Simulation summary

HSE06 predicts that a half-Heusler TmNiBi(100) slab (top layer Ni, then TmBi, from the bulk band edges) (remark: 4f levels left out) has a surface EA of 3.37 eV.
HSE06 predicts that a triclinic BaSrLaBiO6(001) slab (P-1, triclinic) (top layer 2 O, then LaBi, from the bulk band edges) has a surface EA of 2.45 eV.
r²SCAN+rVV10 predicts that the (103) surface of BiOS (I4/mmm) (ending in O over S, from the bulk band edges) has a surface EA of 4.56 eV.
HSE06 gives the (01-12) surface of Rb2SrCr2O8 (R-3m) (ending in O over Rb, from the bulk band edges) a surface EA of 3.33 eV.
HSE06 predicts that a rhombohedral NiGaO3(110) slab (R-3, rhombohedral) (8.0 Å thick) has a surface EA of 7.16 eV.
r2SCAN predicts that a wurtzite-stannite Cu2HgGeS4(120) slab (Pmn2_1, orthorhombic) (top layer Ge, then CuS, from the bulk band edges) has a surface EA of 4.88 eV.
r²SCAN+rVV10 predicts that the (010) surface of AgCdInSe3 (Cm) (ending in AgCdInSe3 over AgCdInSe3, from the bulk band edges) has a surface EA of 5.22 eV.
HSE06 predicts that a tetragonal Ba2Ag2NiO2Se2(001) slab (I4/mmm, tetragonal) (top layer half a plane of Se, then Ba, from the bulk band edges) has a surface EA of 3.66 eV.
HSE06 gives the (010) surface of Sc2SeS2 (Immm) (ending in Sc2SeS2 over Sc2SeS2, from the bulk band edges) a surface EA of 4.10 eV.
rVV10 gives a two-dimensional crystal of monoclinic tin(II) iodide (C2/m, monoclinic) (1 ML) a surface EA of 4.03 eV.
HSE06 predicts that a trigonal BaCaMgF6(10-12) slab (P-31c, trigonal) (top layer F, then 2 F, from the bulk band edges) has a surface EA of 0.90 eV.
r2SCAN gives a monoclinic GdTa3O9(001) slab (P2_1/m, monoclinic) (top layer 2 O, then Gd, from the bulk band edges) a surface EA of 3.20 eV.